La2Ni3InGe4 (P-4m2) was studied in DFT (r2SCAN), where its energy above the convex hull equals 40 meV/atom, its energy of cohesion equals 4.63 eV atom⁻¹, its Fermi-level density of states equals 0.42 per eV per atom, its band-structure Sommerfeld coefficient γ_band equals 9.9 mJ/(mol K²) and its density ρ equals 7.74 g/cc. In the lab, UPdSn (P63/mmc) shows a Sommerfeld coefficient of 4.29 mJ/(mol K²) (CaIn2 type, low-temperature C/T, lowest T or extrapolated to 0 K). Within DFT (r2SCAN), UPdSn (P6₃/mmc) is found to have an energy above the convex hull of 0.0 meV/atom, an energy of cohesion of 4.83 eV atom⁻¹, a Fermi-level density of states of 0.46 per eV per atom, a band-structure Sommerfeld coefficient γ_band of 3.24 mJ/(mol K²), a density ρ of 12.26 g/cc and an E_form (SOC) of -0.537 eV atom⁻¹. When Ti3Sn (P63/mmc) is measured, the density is 6 g/cm³. orthorhombic Ti₃Sn was studied in DFT (r2SCAN), where its energy above the convex hull equals 0.0 meV/atom, its energy of cohesion equals 4.67 eV atom⁻¹, its Fermi-level density of states equals 0.56 per eV per atom, its band-structure Sommerfeld coefficient γ_band equals 5.24 mJ/(mol K²), its density ρ equals 6.05 g/cc and its E_form (SOC) equals -0.339 eV atom⁻¹. CaYIr (F4̄3m) was studied in DFT (r2SCAN), where its energy above the convex hull equals 83 meV/atom, its energy of cohesion equals 4.98 eV atom⁻¹, its Fermi-level density of states equals 0.09 per eV per atom, its band-structure Sommerfeld coefficient γ_band equals 0.66 mJ/(mol K²), its density ρ equals 6.83 g/cc and its E_form (SOC) equals -0.511 eV atom⁻¹. Ca₂SnBi (P4/mmm) was studied in r²SCAN+rVV10, where its energy above the convex hull equals 100 meV/atom, its energy of cohesion equals 3.38 eV atom⁻¹, its Fermi-level density of states equals 0.37 per eV per atom, its band-structure Sommerfeld coefficient γ_band equals 3.52 mJ/(mol K²), its density ρ equals 5.86 g/cc and its E_form (SOC) equals -0.763 eV atom⁻¹. La₆SbAs₅ (C2/m) was studied in r²SCAN+rVV10, where its energy above the convex hull equals 14 meV/atom, its energy of cohesion equals 5.39 eV atom⁻¹, its Fermi-level density of states equals 0.03 per eV per atom, its band-structure Sommerfeld coefficient γ_band equals 0.8 mJ/(mol K²), its density ρ equals 6.07 g/cc and its E_form (SOC) equals -1.771 eV atom⁻¹. Within r²SCAN+rVV10, Ba₃Zn₂Sb₂As₂ (C2/m) is found to have an energy above the convex hull of 44 meV/atom, an energy of cohesion of 3.39 eV atom⁻¹, a Fermi-level density of states of 0.09 per eV per atom, a band-structure Sommerfeld coefficient γ_band of 1.80 mJ/(mol K²), a density ρ of 5.67 g/cc and an E_form (SOC) of -0.974 eV atom⁻¹. NbBi2 (I4/mcm) was studied in r²SCAN+rVV10, where its energy above the convex hull equals 88 meV/atom, its energy of cohesion equals 3.91 eV atom⁻¹, its Fermi-level density of states equals 0.68 per eV per atom, its band-structure Sommerfeld coefficient γ_band equals 4.83 mJ/(mol K²), its density ρ equals 11.61 g/cc and its E_form (SOC) equals 0.094 eV atom⁻¹. Mg₂Ti₃VS₈ (Cm) was studied in DFT (r2SCAN), where its energy above the convex hull equals 57 meV/atom, its energy of cohesion equals 4.81 eV atom⁻¹, its Fermi-level density of states equals 0.19 per eV per atom, its band-structure Sommerfeld coefficient γ_band equals 6.3 mJ/(mol K²) and its density ρ equals 3.02 g/cc. Within DFT (r2SCAN), La₂Rh (Pnma) is found to have an energy above the convex hull of 4 meV/atom, an energy of cohesion of 5.05 eV atom⁻¹, a Fermi-level density of states of 0.80 per eV per atom, a band-structure Sommerfeld coefficient γ_band of 5.67 mJ/(mol K²) and a density ρ of 7.41 g/cc. V₄GaSiC₂ (P6̄m2) was studied in DFT (r2SCAN), where its energy above the convex hull equals 22 meV/atom, its energy of cohesion equals 5.76 eV atom⁻¹, its Fermi-level density of states equals 0.41 per eV per atom, its band-structure Sommerfeld coefficient γ_band equals 7.84 mJ/(mol K²) and its density ρ equals 5.89 g/cc. Ba₆Pd₂As (C2/m) was studied in r²SCAN+rVV10, where its energy above the convex hull equals 53 meV/atom, its energy of cohesion equals 3.42 eV atom⁻¹, its Fermi-level density of states equals 0.47 per eV per atom, its band-structure Sommerfeld coefficient γ_band equals 9.90 mJ/(mol K²) and its density ρ equals 4.28 g/cc. Cs2HgOH (P21/m) was studied in r²SCAN+rVV10, where its energy above the convex hull equals 84 meV/atom, its energy of cohesion equals 2.39 eV atom⁻¹, its Fermi-level density of states equals 0.47 per eV per atom, its band-structure Sommerfeld coefficient γ_band equals 5.50 mJ/(mol K²), its density ρ equals 5.00 g/cc and its E_form (SOC) equals -0.898 eV atom⁻¹. Within DFT (r2SCAN), WPt₁₂Ga₃ (P4/mmm) is found to have an energy above the convex hull of 16 meV/atom, an energy of cohesion of 5.71 eV atom⁻¹, a Fermi-level density of states of 0.50 per eV per atom, a band-structure Sommerfeld coefficient γ_band of 18.7 mJ/(mol K²), a density ρ of 18.83 g/cc and an E_form (SOC) of -0.392 eV atom⁻¹. D022 vanadium trialuminide (VAl3) was studied in DFT (r2SCAN), where its energy above the convex hull equals 0.0 meV/atom, its energy of cohesion equals 4.20 eV atom⁻¹, its Fermi-level density of states equals 0.17 per eV per atom, its band-structure Sommerfeld coefficient γ_band equals 1.60 mJ/(mol K²) and its density ρ equals 3.79 g/cc. Within DFT (r2SCAN), Cu2Au5Ga2 (C2/m) is found to have an energy above the convex hull of 43 meV/atom, an energy of cohesion of 3.48 eV atom⁻¹, a Fermi-level density of states of 0.26 per eV per atom, a band-structure Sommerfeld coefficient γ_band of 5.58 mJ/(mol K²), a density ρ of 14.19 g/cc and an E_form (SOC) of -0.091 eV atom⁻¹. Y₂RhAu₃Al₄ (P4̄m2) was studied in DFT (r2SCAN), where its energy above the convex hull equals 65 meV/atom, its energy of cohesion equals 4.66 eV atom⁻¹, its Fermi-level density of states equals 0.53 per eV per atom, its band-structure Sommerfeld coefficient γ_band equals 12.5 mJ/(mol K²), its density ρ equals 8.61 g/cc and its E_form (SOC) equals -0.860 eV atom⁻¹. Ni₂Pd₈Cu (C2/m) was studied in DFT (r2SCAN), where its energy above the convex hull equals 20 meV/atom, its energy of cohesion equals 4.20 eV atom⁻¹, its Fermi-level density of states equals 0.72 per eV per atom, its band-structure Sommerfeld coefficient γ_band equals 18.7 mJ/(mol K²) and its density ρ equals 11.09 g/cc. Within r²SCAN+rVV10, Ca₂LaHfAs₄ (P2/m) is found to have an energy above the convex hull of 108 meV/atom, an energy of cohesion of 4.81 eV atom⁻¹, a Fermi-level density of states of 0.50 per eV per atom, a band-structure Sommerfeld coefficient γ_band of 9.44 mJ/(mol K²), a density ρ of 5.73 g/cc and an E_form (SOC) of -1.360 eV atom⁻¹. Within r²SCAN+rVV10, BaSrPtZn (R3m) is found to have an energy above the convex hull of 0.0 meV/atom, an energy of cohesion of 3.59 eV atom⁻¹, a Fermi-level density of states of 0.51 per eV per atom, a band-structure Sommerfeld coefficient γ_band of 4.80 mJ/(mol K²), a density ρ of 5.83 g/cc and an E_form (SOC) of -0.571 eV atom⁻¹. Ni₃Rh₃S₈ (R3̄m) was studied in DFT (r2SCAN), where its energy above the convex hull equals 0.0 meV/atom, its energy of cohesion equals 4.42 eV atom⁻¹, its Fermi-level density of states equals 0.50 per eV per atom, its band-structure Sommerfeld coefficient γ_band equals 16.4 mJ/(mol K²) and its density ρ equals 5.50 g/cc. Within DFT (r2SCAN), Y₃Ni₂Ge₃ (Cmcm) is found to have an energy above the convex hull of 0.0 meV/atom, an energy of cohesion of 5.04 eV atom⁻¹, a Fermi-level density of states of 0.30 per eV per atom, a band-structure Sommerfeld coefficient γ_band of 5.68 mJ/(mol K²) and a density ρ of 6.58 g/cc. Ba₆Pt₂Zn (P3̄1m) was studied in DFT (r2SCAN), where its energy above the convex hull equals 36 meV/atom, its energy of cohesion equals 3.29 eV atom⁻¹, its Fermi-level density of states equals 0.46 per eV per atom, its band-structure Sommerfeld coefficient γ_band equals 9.81 mJ/(mol K²), its density ρ equals 5.04 g/cc and its E_form (SOC) equals -0.479 eV atom⁻¹. Within DFT (r2SCAN), FePd₆Zn₅ (C2/m) is found to have an energy above the convex hull of 14 meV/atom, an energy of cohesion of 3.56 eV atom⁻¹, a Fermi-level density of states of 0.27 per eV per atom, a band-structure Sommerfeld coefficient γ_band of 7.6 mJ/(mol K²) and a density ρ of 10.14 g/cc.